MACE-MPA-0 (machine-learned potential) predicts that CdKPrSe3 [Cmcm] has a volume of the unit cell of 755.9 Å³ and a number of atoms in the cell of 24.
DFT-PBEsol predicts that BaHf2O6Pb [Fm-3m] has a conventional cell volume of 567.0 Å³ and a number of atoms in the cell of 40.
DFT-r2SCAN gives CuGa [P-3m1] a unit cell volume (Z = 5) of 140.9 Å³.
DFT-r2SCAN gives AlLaLi [Imma] a cell volume V (Z = 4) of 282.4 Å³ and a volume per atom of 23.53 Å³.
DFT-r2SCAN predicts that xenotime-type AsLuO4 has a unit-cell volume of 303.8 Å³ and a number of atoms in the cell of 24.
r2SCAN+SOC predicts that Si4Sn [C2/m] has a cell volume V of 453.1 Å³, a number of formula units Z of 4 and a volume per atom of 22.66 Å³.
PET-OMat-S (machine-learned potential) predicts that Ag4CuIn5 [P3m1] has a conventional cell volume of 210.2 Å³, a number of formula units Z of 1 and a volume per atom of 21.02 Å³.
r2SCAN+rVV10 gives BiInS [C2/m] a cell volume V of 358.8 Å³ and a number of formula units Z of 4.
DFT-PBEsol predicts that Cl6Cs2GaTl [Fm-3m] has a unit cell volume (40 atoms) of 1219 Å³ and a volume per atom of 30.49 Å³.
DFT-r2SCAN gives Ag2In3 [P-3m1] a volume of the conventional unit cell (Z = 1) of 114.5 Å³.
r2SCANh predicts that I3PbTl [Cmcm] has a unit cell volume of 845.2 Å³ and a number of formula units Z of 4.
DFT-r2SCAN gives C2InSeZr4 [P-6m2] a unit cell volume (8 atoms) of 139.8 Å³.
PET-OMat-S (machine-learned potential) gives Ca2N2Sn [C2/m] a cell volume of 345.1 Å³ and a number of formula units Z of 4.
DFT-r2SCAN predicts that CaMn2O6Os [P1] has a unit cell volume (Z = 1) of 115.3 Å³ and a volume per atom of 11.53 Å³.
r2SCAN+SOC gives AlAsB3P3 [Amm2] a cell volume (Z = 2) of 230.5 Å³.
DFT-PBEsol predicts that Hf3NRe3 [Fd-3m] has a unit cell volume (Z = 16) of 1758 Å³.